Calculated properties

## Lu2 O4 Zn1 in C2/m
r2SCAN results
modulus of hydrostatic compression: 132 GPa

## In3 La4 Rh1 in P4/mmm
r2SCAN results
modulus of hydrostatic compression: 51.7 GPa